1. Ca2YPaN4 in No. 10: r²SCAN E above hull 11 meV per atom, atomisation energy per atom 5.96 eV/atom, calculated density 6.23 g cm⁻³, spin-orbit-corrected formation energy per atom -1.749 eV/atom
2. Sr7Y6SF30 in No. 148: r²SCAN E above hull 0.0 meV per atom, atomisation energy per atom 5.84 eV/atom, calculated density 4.90 g cm⁻³
3. BiZnO2F in No. 11: r²SCAN+rVV10 E above hull 73 meV per atom, atomisation energy per atom 3.96 eV/atom, calculated density 7.55 g cm⁻³, spin-orbit-corrected formation energy per atom -1.717 eV/atom
4. Na3NpO4(OH)2 in No. 43: r²SCAN E above hull 5 meV per atom, atomisation energy per atom 4.50 eV/atom, calculated density 4.42 g cm⁻³, spin-orbit-corrected formation energy per atom -2.088 eV/atom
5. C8H17N3O5 in P21: r²SCAN+rVV10 E above hull 105 meV per atom, atomisation energy per atom 4.44 eV/atom, calculated density 1.43 g cm⁻³
6. Fr3IO5 in No. 63: r²SCAN E above hull 0.0 meV per atom, calculated density 6.89 g cm⁻³, spin-orbit-corrected formation energy per atom -1.176 eV/atom
7. MoSbOF9 in No. 14: r²SCAN+rVV10 E above hull 0.0 meV per atom, atomisation energy per atom 4.18 eV/atom, calculated density 3.96 g cm⁻³, spin-orbit-corrected formation energy per atom -2.540 eV/atom
8. Ca3Mg2Cu2Sb4 in P-3m1: r²SCAN+rVV10 E above hull 13 meV per atom, atomisation energy per atom 3.52 eV/atom, calculated density 4.71 g cm⁻³, spin-orbit-corrected formation energy per atom -0.814 eV/atom
9. CuMg14NiO16 in Pmmm: r²SCAN+U E above hull 12 meV per atom, calculated density 4.01 g cm⁻³
10. Na2TlSn2Cl7 in Imm2: r²SCAN+rVV10 E above hull 67 meV per atom, atomisation energy per atom 3.20 eV/atom, calculated density 3.47 g cm⁻³, spin-orbit-corrected formation energy per atom -1.454 eV/atom
11. AlVAsO6 in P42nm: r²SCAN+U E above hull 0.0 meV per atom, calculated density 4.98 g cm⁻³
12. Ca4MnO5 in I4/m: r²SCAN+U E above hull 16 meV per atom, calculated density 3.72 g cm⁻³
13. GaGeAsS in No. 156: r²SCAN+rVV10 E above hull 42 meV per atom, atomisation energy per atom 3.70 eV/atom, calculated density 4.49 g cm⁻³
14. PdS2O6F2 in No. 147: r²SCAN+rVV10 E above hull 0.0 meV per atom, atomisation energy per atom 4.06 eV/atom, calculated density 3.40 g cm⁻³
15. BaBi2Al2O7 in No. 155: r²SCAN E above hull 45 meV per atom, atomisation energy per atom 5.24 eV/atom, calculated density 5.63 g cm⁻³, spin-orbit-corrected formation energy per atom -2.371 eV/atom
16. CrGe2F6 in C2/c: r²SCAN+U+rVV10 E above hull 202 meV per atom, calculated density 3.50 g cm⁻³